Crystal & Space group & Method & Remark & Result \\
\hline
KRbZrClI$_3$Br$_2$ & P1 & PET-OMat-S (machine-learned potential) & - & volume of the conventional unit cell (Z = 1) 374.8 Å³ \\
NH4F & P63mc & DFT-PBE & - & volume of the conventional unit cell 124.3 Å³; number of atoms in the cell 12 \\
BaAg5 & P6/mmm & DFT-HSE06 & - & volume of the conventional unit cell 141.2 Å³; number of atoms in the cell 6; volume per atom 23.53 Å³ \\
Cs2ClBr & C2/m & DFT-PBE & - & volume of the conventional unit cell 757.3 Å³; number of formula units Z 4; volume per atom 47.33 Å³ \\
AlB2Sb3 & Fmm2 & DFT (LDA) & - & volume of the conventional unit cell (Z = 4) 572.7 Å³ \\
CuPt-ordered InAlP$_2$ & R3m & DFT-PBE & - & volume of the conventional unit cell (hexagonal axes, 12 atoms) 282.0 Å³ \\
Ru$_2$SeS$_3$ & P2$_1$ & r²SCAN+rVV10 & - & volume of the conventional unit cell (12 atoms) 185.9 Å³; volume per atom 15.49 Å³ \\
wurtzite beryllium telluride & - & DFT-r2SCAN & - & volume of the conventional unit cell (4 atoms) 90.96 Å³ \\
MgNiO$_2$ & P4$_2$/mmc & r²SCAN+U & - & volume of the conventional unit cell (16 atoms) 147.0 Å³ \\
Sc3GaO6 & R3 & DFT-PBEsol & - & volume of the conventional unit cell (hexagonal axes, 30 atoms) 331.7 Å³ \\
ZrSi4GeN8 & I-4 & DFT-r2SCAN & - & volume of the conventional unit cell (28 atoms) 300.9 Å³; volume per atom 10.75 Å³ \\
BST50 & P4/mmm & MACE-MPA-0 (machine-learned potential) & - & volume of the conventional unit cell (10 atoms) 126.9 Å³ \\
Mn$_2$SiGe & P2$_1$ & DFT-HSE06 & doubtful & volume of the conventional unit cell 123.1 Å³; number of atoms in the cell 8 \\
CdMgSSe & Pmm2 & DFT-r2SCAN & - & volume of the conventional unit cell 102.7 Å³; number of atoms in the cell 4 \\
In4AsP2Te & Cmmm & DFT-r2SCAN & - & volume of the conventional unit cell 375.3 Å³; number of formula units Z 2; volume per atom 23.46 Å³ \\
Cu$_2$ZnSnO$_4$ & P4mm & DFT (LDA) & - & volume of the conventional unit cell (8 atoms) 101.7 Å³ \\
rhombohedral antimony telluride & R$\bar{3}$m & rev-vdW-DF2 & - & volume of the conventional unit cell (hexagonal axes, Z = 3) 491.1 Å³ \\
CdGaAsSe & R3m & DFT-PBEsol & - & volume of the conventional unit cell (hexagonal axes, 12 atoms) 301.7 Å³ \\
TaVIr6Al4 & I4/mmm & SOGGA & - & volume of the conventional unit cell (24 atoms) 328.7 Å³ \\
silicon disulfide & Pna2$_1$ & DFT-r2SCAN & - & volume of the conventional unit cell 265.8 Å³; number of formula units Z 4 \\
InAlBP$_3$ & Imm2 & DFT-PBEsol & - & volume of the conventional unit cell 223.2 Å³; number of atoms in the cell 12; volume per atom 18.60 Å³ \\
ZnGeN2 & R3m & PET-OMAD-S (machine-learned potential) & - & volume of the conventional unit cell (hexagonal axes) 138.0 Å³; number of formula units Z 3 \\
Cu$_2$HfI$_6$ & P2$_1$/c & r²SCAN+rVV10 & - & volume of the conventional unit cell 631.1 Å³; number of atoms in the cell 18 \\
NbBGe$_2$ & R3m & DFT-PBE & - & volume of the conventional unit cell (hexagonal axes) 186.8 Å³; number of atoms in the cell 12 \\